At the r2SCAN+rVV10 level, As4 Cd2 Si1 Sn1 (No. 82) (600 K) shows a lattice thermal conductivity (a) of 2.7 W/(m K), a lattice thermal conductivity (b) of 2.7 W/(m K) and a lattice thermal conductivity (c) of 2.5 W/(m K).

According to DFT-r2SCAN, Ti4SnC2P (P-6m2) has a colour CIELAB (L*) of 75, a colour CIELAB (a*) of 3, a colour CIELAB (b*) of 4 and a colour CIELAB (C*) of 5.

At the DFT-r2SCAN level, Al1 Sn1 Zn11 (No. 12) shows a states at the Fermi level of 0.27 per eV per atom.

According to PET-OMat-S (machine-learned potential), La2Mn2CGa2 (C2/m) has a lowest optical phonon at the zone centre (negative if imaginary) of 74.01 cm⁻¹.

According to DFT-r2SCAN, Al4 Hf1 Pd5 (No. 123) has a mean Bader charge (Hf) of 1.39 e, a mean Bader charge (Pd) of -1.73 e and a mean Bader charge (Al) of 1.81 e.

At the DFT-r2SCAN level, Nb2 O9 V4 (No. 144) shows a largest atomic moment of 1.82 μB, a magnetisation of 0.00 T and a lead of parallel spins over the best other order of -235 meV per magnetic atom.

At the DFT-r2SCAN level, Fe1 La1 Ni2 (No. 166) shows a states at the Fermi level of 0.70 per eV per atom.

According to DFT-r2SCAN, Hf1 O6 Rh1 Sr2 (No. 225) has a site moments (Rh) of 0.50 μB and a site moments (O) of 0.07 μB.

At the DFT-r2SCAN level, Cd1 Li8 S10 Sn4 Te3 (No. 5) shows a formation energy of -1.0 eV per atom.

At the DFT-r2SCAN level, TiWP2 (P-3m1) shows a field gradient Vzz (Ti) of -0.60 ×10²¹ V/m², a field gradient's asymmetry (Ti) of 0.00, a quadrupole coupling size (Ti) of 3.59 MHz, a highest NQR line (Ti) of 0.770 MHz, a field gradient Vzz (W) of -16.6 ×10²¹ V/m² and a field gradient's asymmetry (W) of 0.00.

At the r2SCAN+rVV10 level, K2 Pb2 S3 (No. 199) shows an electron effective mass of 0.36 electron masses.

At the r2SCAN+rVV10 level, the Sr₃SnO(100) (Pm3̄m)/Cd₂GeAs₄(001) (Pnma) interface shows a shortest distance across of 3.13 Å and an interface dipole of -1.44 eV.

According to r2SCAN+rVV10 with HSE06 band edges, a La-on-Sr substitution (LaSr) in Br6 Sr1 Th1 (No. 51) (remark: further charges may be stable; Its formation energy is below zero at every Fermi level, so either the crystal takes up this defect in bulk, or a competing phase that would limit it isn't listed) has a transition level above valence band (+1/0) of 3.16 eV and a transition level below conduction band (+1/0) of 0.65 eV.

At the r2SCAN with spin–orbit coupling level, C2 Ca1 Fe1 Mn1 (No. 119) shows an orbital moments (spins along a, Fe) of 0.036 μB.

According to DFT-r2SCAN, layered perovskite Sr₂Nb₂O₇ (No. 36) has a mean Bader basin volume (Sr) of 16.5 Å³, a mean Bader basin volume (Nb) of 9.2 Å³ and a mean Bader basin volume (O) of 14.5 Å³.

According to DFT-r2SCAN, K1 N5 (No. 62) has a rms displacement along one axis at 0 K (K) of 0.067 Å and a rms displacement along one axis at 0 K (N) of 0.079 Å.

According to SCAN+rVV10, Mg1 Pb1 Sn1 Te3 (No. 44) has a formation energy of -0.5 eV per atom.

According to OFR2, LuRuZn2 (I4/mmm) has a density of states within about 0.2 eV of the Fermi level of 0.385 states/eV per atom and a mean Fermi velocity of 5.981 10⁵ m/s.

According to DFT-r2SCAN, Rh1 Y3 Zn2 (No. 65) has a bulk modulus of 78 GPa.

According to r2SCAN+rVV10, 4Hb-TaS₂ ((0001) in-plane biaxial strain of +1%) has a computed band gap of 0.0 eV.

According to r2SCAN, against HSE06's band edges, a Fe-on-Al substitution (FeAl) in Al2 B1 Cu1 Ge1 N8 Si2 Zn1 (No. 7) has a defect's donor level, below the conduction-band bottom of 3.67 eV, a defect's acceptor level, above the valence-band top of 2.00 eV and a defect's deepest level, from the nearer band edge of 1.76 eV.

At the DFT-r2SCAN level, Al1 Ga2 Y2 (No. 12) shows a resistivity times mean free path along worst axis of 33.8 ×10⁻¹⁶ Ω m² and a spin polarisation of current of 13 %.

At the r2SCAN+rVV10 level, a (032) slab of Al2 In1 Sb3 (No. 21) shows a surface ionization energy of 5.0 eV.

At the HSE06 with spin–orbit coupling level, p-type transport in I3 Nb1 O1 (No. 5) shows a Seebeck coefficient at 300 K (doping 1e+18 per cm³) of 579 μV/K, a Seebeck coefficient at 300 K (doping 1e+19 per cm³) of 384 μV/K, a Seebeck coefficient at 300 K (doping 1e+20 per cm³) of 203 μV/K and a Seebeck coefficient at 300 K (doping 1e+21 per cm³) of 40 μV/K.